Calculated properties

MgCd7Se3Te5 (Cm) | PET-OMAD-S (machine-learned potential) | unit cell volume 1012 Å³ | number of formula units Z 2 | volume per atom 31.63 Å³
ordered CdSe0.75S0.25 (No. 215) | DFT-LDA | unit cell volume 213.7 Å³ | number of atoms in the cell 8 | volume per atom 26.72 Å³
LaYPd2O5 (Pm) | SCAN+rVV10 | unit cell volume 236.0 Å³ | number of formula units Z 2 | volume per atom 13.11 Å³
WMg3N3 (No. 63) | PET-MAD-S 1.6 (machine-learned potential) | unit cell volume (28 atoms) 326.6 Å³
Pt2B (No. 194) | r2SCAN meta-GGA | unit cell volume 76.74 Å³ | number of atoms in the cell 6
Zn3V (No. 221) | r2SCAN meta-GGA | unit cell volume 54.32 Å³ | number of atoms in the cell 4
half-Heusler SnPtTi | DFT-LDA | unit cell volume (12 atoms) 227.8 Å³
Mo3W2V3 (No. 71) | PET-OMat-S (machine-learned potential) | unit cell volume (16 atoms) 239.3 Å³
GeSi5C2 (P3m1) | DFT (PBEsol) | unit cell volume 118.6 Å³ | number of formula units Z 1
Ta2Ti4Sr4NaKN12 (No. 129) | r2SCAN meta-GGA | unit cell volume 720.0 Å³ | number of formula units Z 2
AlSc3O6 (No. 148) | r2SCAN meta-GGA | unit cell volume (hexagonal axes) 658.8 Å³ | number of formula units Z 6
PtSeO3 (No. 11) | r2SCAN+rVV10 | unit cell volume (Z = 2) 145.0 Å³
La8As5S3 (No. 166) | MS1 | unit cell volume (hexagonal axes) 1345 Å³ | number of formula units Z 3
In5Ge (P2/m) | SG4 | unit cell volume (6 atoms) 145.3 Å³
Cr3MoV2 (No. 65) | r2SCAN meta-GGA | unit cell volume (12 atoms) 156.7 Å³
HgPdZrMg (No. 216) | WC | unit cell volume 297.5 Å³ | number of formula units Z 4